SrNiAs (space group P6_3/mmc) was studied in DFT (r2SCAN), where its energy above the convex hull equals 10 meV per atom, its E_coh per atom equals 3.98 eV per atom, its density of states at the Fermi energy equals 0.69 per eV per atom, its Sommerfeld parameter γ from the bare DOS at EF equals 4.92 mJ/(mol K²) and its crystallographic density Dx equals 5.69 g/cc.
Within DFT (r2SCAN), Sc2Ir3Sn2 (space group R3m) is found to have an energy above the convex hull of 0.0 meV per atom, an E_coh per atom of 5.98 eV per atom, a density of states at the Fermi energy of 0.32 per eV per atom, a Sommerfeld parameter γ from the bare DOS at EF of 5.32 mJ/(mol K²), a crystallographic density Dx of 11.68 g/cc and a formation energy with SOC of -0.820 eV per atom.
Within DFT (r2SCAN), Nb5Mn (space group P4/mmm) is found to have an energy above the convex hull of 50 meV per atom, an E_coh per atom of 5.86 eV per atom, a density of states at the Fermi energy of 1.17 per eV per atom, a Sommerfeld parameter γ from the bare DOS at EF of 16.56 mJ/(mol K²) and a crystallographic density Dx of 8.35 g/cc.
Within DFT (r2SCAN), Sc5Rh4Cu (space group P4/mmm) is found to have an energy above the convex hull of 4 meV per atom, an E_coh per atom of 5.49 eV per atom, a density of states at the Fermi energy of 0.36 per eV per atom, a Sommerfeld parameter γ from the bare DOS at EF of 8.5 mJ/(mol K²) and a crystallographic density Dx of 6.98 g/cc.
Within r²SCAN+rVV10, SnTeSe3 (space group P6_3mc) is found to have an energy above the convex hull of 102 meV per atom, an E_coh per atom of 2.99 eV per atom, a density of states at the Fermi energy of 0.02 per eV per atom, a Sommerfeld parameter γ from the bare DOS at EF of 0.30 mJ/(mol K²), a crystallographic density Dx of 5.83 g/cc and a formation energy with SOC of -0.164 eV per atom.
Within r²SCAN+rVV10, Ca2La4Bi3N2 (space group I4/mmm) is found to have an energy above the convex hull of 87 meV per atom, an E_coh per atom of 4.78 eV per atom, a density of states at the Fermi energy of 0.29 per eV per atom, a Sommerfeld parameter γ from the bare DOS at EF of 7.5 mJ/(mol K²), a crystallographic density Dx of 6.68 g/cc and a formation energy with SOC of -1.263 eV per atom.
Within r²SCAN+rVV10, Sr2Sc2Sb2S (space group I4/mmm) is found to have an energy above the convex hull of 96 meV per atom, an E_coh per atom of 4.40 eV per atom, a density of states at the Fermi energy of 0.72 per eV per atom, a Sommerfeld parameter γ from the bare DOS at EF of 11.97 mJ/(mol K²), a crystallographic density Dx of 4.54 g/cc and a formation energy with SOC of -1.401 eV per atom.
Within DFT (r2SCAN), CrNiRhIr (space group Pmm2) is found to have an energy above the convex hull of 77 meV per atom, an E_coh per atom of 5.25 eV per atom, a density of states at the Fermi energy of 0.95 per eV per atom, a Sommerfeld parameter γ from the bare DOS at EF of 8.96 mJ/(mol K²), a crystallographic density Dx of 13.06 g/cc and a formation energy with SOC of -0.081 eV per atom.
Within DFT (r2SCAN), CaCuAgSn2 (space group I-4m2) is found to have an energy above the convex hull of 71 meV per atom, an E_coh per atom of 3.34 eV per atom, a density of states at the Fermi energy of 0.34 per eV per atom, a Sommerfeld parameter γ from the bare DOS at EF of 3.95 mJ/(mol K²), a crystallographic density Dx of 6.47 g/cc and a formation energy with SOC of -0.269 eV per atom.
Ca2FePdO6 (space group P21/c) was studied in r²SCAN+U, where its energy above the convex hull equals 42 meV per atom, its density of states at the Fermi energy equals 0.52 per eV per atom, its Sommerfeld parameter γ from the bare DOS at EF equals 12.3 mJ/(mol K²) and its crystallographic density Dx equals 5.03 g/cc.
Sc5Mg2Cu2In (space group P4/mbm) was studied in DFT (r2SCAN), where its energy above the convex hull equals 75 meV per atom, its E_coh per atom equals 3.57 eV per atom, its density of states at the Fermi energy equals 0.90 per eV per atom, its Sommerfeld parameter γ from the bare DOS at EF equals 21.3 mJ/(mol K²) and its crystallographic density Dx equals 3.93 g/cc.
Pd3Cu2Ag3 (space group Immm) was studied in DFT (r2SCAN), where its energy above the convex hull equals 36 meV per atom, its E_coh per atom equals 3.65 eV per atom, its density of states at the Fermi energy equals 0.23 per eV per atom, its Sommerfeld parameter γ from the bare DOS at EF equals 4.24 mJ/(mol K²) and its crystallographic density Dx equals 10.74 g/cc.
Y6TeS12 (space group R-3) was studied in DFT (r2SCAN), where its energy above the convex hull equals 85 meV per atom, its E_coh per atom equals 5.10 eV per atom, its density of states at the Fermi energy equals 0.15 per eV per atom, its Sommerfeld parameter γ from the bare DOS at EF equals 6.6 mJ/(mol K²), its crystallographic density Dx equals 3.82 g/cc and its formation energy with SOC equals -1.814 eV per atom.
Y4CuAu3 (space group Pmm2) was studied in DFT (r2SCAN), where its energy above the convex hull equals 5 meV per atom, its E_coh per atom equals 4.60 eV per atom, its density of states at the Fermi energy equals 0.72 per eV per atom, its Sommerfeld parameter γ from the bare DOS at EF equals 13.68 mJ/(mol K²), its crystallographic density Dx equals 9.00 g/cc and its formation energy with SOC equals -0.807 eV per atom.
Y3MgRu (space group Fmmm) was studied in DFT (r2SCAN), where its energy above the convex hull equals 30 meV per atom, its E_coh per atom equals 4.30 eV per atom, its density of states at the Fermi energy equals 0.93 per eV per atom, its Sommerfeld parameter γ from the bare DOS at EF equals 10.95 mJ/(mol K²) and its crystallographic density Dx equals 4.97 g/cc.
Within DFT (r2SCAN), CrRh4Al3 (space group Pmmm) is found to have an energy above the convex hull of 4 meV per atom, an E_coh per atom of 5.42 eV per atom, a density of states at the Fermi energy of 0.49 per eV per atom, a Sommerfeld parameter γ from the bare DOS at EF of 9.20 mJ/(mol K²) and a crystallographic density Dx of 8.44 g/cc.
BaPdSn4 (space group Cmcm) was studied in DFT (r2SCAN), where its energy above the convex hull equals 86 meV per atom, its E_coh per atom equals 3.67 eV per atom, its density of states at the Fermi energy equals 0.47 per eV per atom, its Sommerfeld parameter γ from the bare DOS at EF equals 6.66 mJ/(mol K²), its crystallographic density Dx equals 7.40 g/cc and its formation energy with SOC equals -0.474 eV per atom.
In the lab, Nb5Si3 (I4/mcm) shows a density of 7.09 g/cm³ (α, tetragonal, X-ray). Within DFT (r2SCAN), Nb5Si3 (space group I4/mcm) is found to have an energy above the convex hull of 44 meV per atom, an E_coh per atom of 6.46 eV per atom, a density of states at the Fermi energy of 0.47 per eV per atom, a Sommerfeld parameter γ from the bare DOS at EF of 8.80 mJ/(mol K²) and a crystallographic density Dx of 7.13 g/cc.
Ru3RhAl4 (space group I4/mmm) was studied in DFT (r2SCAN), where its energy above the convex hull equals 3 meV per atom, its E_coh per atom equals 5.69 eV per atom, its density of states at the Fermi energy equals 0.54 per eV per atom, its Sommerfeld parameter γ from the bare DOS at EF equals 10.24 mJ/(mol K²) and its crystallographic density Dx equals 8.07 g/cc.
Ca3Cu6(PO4)8 (space group P1) was studied in DFT (r2SCAN), where its energy above the convex hull equals 140 meV per atom, its E_coh per atom equals 4.95 eV per atom, its density of states at the Fermi energy equals 0.10 per eV per atom, its Sommerfeld parameter γ from the bare DOS at EF equals 11.8 mJ/(mol K²) and its crystallographic density Dx equals 3.32 g/cc.
When Mg2Si (CaF2 type, Fm-3m) is measured, the density is 1.988 g/cm³. Within DFT (r2SCAN), Mg2Si (space group P-62m) is found to have an energy above the convex hull of 96 meV per atom, an E_coh per atom of 2.80 eV per atom, a density of states at the Fermi energy of 0.16 per eV per atom, a Sommerfeld parameter γ from the bare DOS at EF of 1.11 mJ/(mol K²) and a crystallographic density Dx of 2.18 g/cc.
Within DFT (r2SCAN), Hf5Ti2In5 (space group C2/m) is found to have an energy above the convex hull of 51 meV per atom, an E_coh per atom of 4.63 eV per atom, a density of states at the Fermi energy of 0.48 per eV per atom, a Sommerfeld parameter γ from the bare DOS at EF of 13.6 mJ/(mol K²), a crystallographic density Dx of 10.27 g/cc and a formation energy with SOC of -0.199 eV per atom.
ZrNiP2 (space group P4/nmm) was studied in DFT (r2SCAN), where its energy above the convex hull equals 25 meV per atom, its E_coh per atom equals 5.31 eV per atom, its density of states at the Fermi energy equals 0.25 per eV per atom, its Sommerfeld parameter γ from the bare DOS at EF equals 2.40 mJ/(mol K²) and its crystallographic density Dx equals 6.08 g/cc.
Ti6Si2B (space group P-62m) was studied in DFT (r2SCAN), where its energy above the convex hull equals 0.0 meV per atom, its E_coh per atom equals 5.54 eV per atom, its density of states at the Fermi energy equals 0.52 per eV per atom, its Sommerfeld parameter γ from the bare DOS at EF equals 10.89 mJ/(mol K²) and its crystallographic density Dx equals 4.48 g/cc.
Within DFT (r2SCAN), IrPtGe4 (space group I4_1/amd) is found to have an energy above the convex hull of 29 meV per atom, an E_coh per atom of 5.00 eV per atom, a density of states at the Fermi energy of 0.20 per eV per atom, a Sommerfeld parameter γ from the bare DOS at EF of 2.88 mJ/(mol K²), a crystallographic density Dx of 10.66 g/cc and a formation energy with SOC of -0.268 eV per atom.
BaLa2Mn2O7 (space group I4/mmm) was studied in r²SCAN+U, where its energy above the convex hull equals 2 meV per atom, its density of states at the Fermi energy equals 0.08 per eV per atom, its Sommerfeld parameter γ from the bare DOS at EF equals 2.3 mJ/(mol K²) and its crystallographic density Dx equals 6.57 g/cc.
Sc2MgHfAs4 (space group P2/m) was studied in DFT (r2SCAN), where its energy above the convex hull equals 26 meV per atom, its E_coh per atom equals 4.70 eV per atom, its density of states at the Fermi energy equals 0.12 per eV per atom, its Sommerfeld parameter γ from the bare DOS at EF equals 2.24 mJ/(mol K²), its crystallographic density Dx equals 6.02 g/cc and its formation energy with SOC equals -1.247 eV per atom.
Within DFT (r2SCAN), Na2Li5Sn4 (space group R-3m) is found to have an energy above the convex hull of 88 meV per atom, an E_coh per atom of 2.38 eV per atom, a density of states at the Fermi energy of 0.20 per eV per atom, a Sommerfeld parameter γ from the bare DOS at EF of 5.3 mJ/(mol K²), a crystallographic density Dx of 3.61 g/cc and a formation energy with SOC of -0.287 eV per atom.
CoNb4Te4 (space group Pbam) was studied in r²SCAN+rVV10, where its energy above the convex hull equals 0.0 meV per atom, its E_coh per atom equals 5.16 eV per atom, its density of states at the Fermi energy equals 0.48 per eV per atom, its Sommerfeld parameter γ from the bare DOS at EF equals 10.17 mJ/(mol K²), its crystallographic density Dx equals 6.68 g/cc and its formation energy with SOC equals -0.481 eV per atom.
LaPt2Al (space group Pnma) was studied in DFT (r2SCAN), where its energy above the convex hull equals 0.0 meV per atom, its E_coh per atom equals 5.95 eV per atom, its density of states at the Fermi energy equals 0.57 per eV per atom, its Sommerfeld parameter γ from the bare DOS at EF equals 5.36 mJ/(mol K²), its crystallographic density Dx equals 11.11 g/cc and its formation energy with SOC equals -1.195 eV per atom.
In4Bi5 (space group C2/m) was studied in r²SCAN+rVV10, where its energy above the convex hull equals 82 meV per atom, its E_coh per atom equals 2.54 eV per atom, its density of states at the Fermi energy equals 0.54 per eV per atom, its Sommerfeld parameter γ from the bare DOS at EF equals 11.52 mJ/(mol K²), its crystallographic density Dx equals 9.01 g/cc and its formation energy with SOC equals 0.041 eV per atom.
Ca2LaMn3O9 (space group Pnma) was studied in r²SCAN+U, where its energy above the convex hull equals 2 meV per atom, its density of states at the Fermi energy equals 0.13 per eV per atom, its Sommerfeld parameter γ from the bare DOS at EF equals 4.5 mJ/(mol K²) and its crystallographic density Dx equals 5.33 g/cc.